1. monoclinic Sr3Cu2In4 (C2/m, #12): PET-MAD-S 1.6 (machine-learned potential) unit cell volume (18 atoms) 488.3 Å³
2. GeSc2HfO6 (P-6m2): vdW-DF3-opt1 cell volume V 125.3 Å³, number of atoms in the cell 10
3. tetragonal V3Ta5 (P4/mmm, #123): DFT-r2SCAN unit cell volume (Z = 1) 130.8 Å³
4. orthorhombic Sc5AsSe4 (Immm, #71): MACE-MPA-0 (machine-learned potential) cell volume (Z = 2) 408.6 Å³
5. monoclinic Mg4NiO5 (C2/m, #12): r2SCAN+U unit cell volume 185.0 Å³, number of atoms in the cell 20
6. tetragonal Cs2MgPbP2 (P-4m2, #115): PET-OMat-S (machine-learned potential) volume of the unit cell (Z = 1) 203.0 Å³
7. orthorhombic BaPtBi2 (Cmmm, #65): r2SCAN+rVV10 unit cell volume (Z = 2) 245.4 Å³
8. K2NiF4-type barium orthostannate: r2SCAN+D3(BJ)-ATM volume of the conventional unit cell 228.5 Å³, number of formula units Z 2
9. rhombohedral yttrium(III) selenide (R-3c, #167): MACE-MPA-0 (machine-learned potential) conventional cell volume (hexagonal axes, 30 atoms) 877.2 Å³
10. trigonal InAl3P4 (P3m1, #156): DFT-PBEsol unit cell volume 172.9 Å³, number of formula units Z 1
11. Ga5InAs6 (Pmm2): PET-OMAD-S (machine-learned potential) unit-cell volume 283.0 Å³, number of atoms in the cell 12
12. orthorhombic Y2MgSeS3 (Cmcm, #63): DFT-r2SCAN volume of the conventional unit cell 807.2 Å³, number of formula units Z 4, volume per atom 28.83 Å³